Calculated properties

Q: What does r2SCAN meta-GGA give for Ag6 O8 S1 Sn1 (#141)?
A: The net magnetization is 0.00 μB per atom.

Q: What does r2SCAN meta-GGA give for Mg1 Mn1 S4 Sc1 (#15)?
A: The E(VB) − E(VB−1) in the spin channel of the valence-band maximum is 0.42 eV.

Task: estimate the r2SCAN meta-GGA result for Ba1 Ca1 Ga2 Si2 (#194) (remark: metallic, and in good metals electrons carry most of the heat).
Answer: K/μ 1.27, longitudinal acoustic velocity 5.18 km s⁻¹, shear sound velocity 3.21 km s⁻¹, vm 3.54 km s⁻¹, Debye temperature 365 K and κL,min 0.77 W m⁻¹ K⁻¹

Q: What does r2SCAN+rVV10 give for Cl2 Se2 U1 (#12)?
A: The E_above_hull is 0.0 meV/atom, the cohesive energy is 4.41 eV/atom, the theoretical density is 5.54 g cm⁻³ and the heat of formation with spin-orbit effects included is -1.598 eV/atom.

Task: estimate the r2SCAN meta-GGA result for Al2 Cu3 Ta1 (#194).
Answer: atomic volume 13.6 Å3/atom

Task: estimate the r2SCAN meta-GGA result for a random alloy of AgIn0.5As0.5Se2 (R-3m).
Answer: mean In–Se NN distance 2.80 Å and mean As–Se NN distance 2.82 Å

Task: estimate the r2SCAN meta-GGA result for a (001)-oriented surface of Cu1 P2 (#14) (top layer CuP, then P).
Answer: specific surface energy 0.95 J/m²

Q: What does DFT-LDA give for Cu1 Sr2 (#140) (remark: doubtful: it includes the strain energy of another functional's geometry)?
A: The E_form is 0.08 eV/atom.

Q: What does DFT (PBEsol) give for In on the Sr site (6-fold site) in Mo1 O6 Sr4 (#167) (on 1 of 16 sublattice sites)?
A: The density of electronic states g(E) within roughly 0.4 eV on either side of the Fermi level is 0.298 states/eV per atom, the degree of spin polarisation around EF is 73.00 %, the M_tot per cell is 8.998 μB and the largest single-site spin moment (m_max) is 1.292 μB.

Task: estimate the r2SCAN meta-GGA result for Sc5Mg4 (I4/mmm).
Answer: electronic density of states at the Fermi level N(EF) 0.92 per eV per atom

Q: What does r2SCAN+rVV10 give for Sb1 Sn3 Te2 (#107)?
A: The theoretical band-gap energy is 0.00 eV.

Task: estimate the r2SCAN meta-GGA result for Ca1 Cu2 O4 Sr1 (#38).
Answer: electron effective mass along a 1.1 m₀ and conduction-band effective mass along c 38 m₀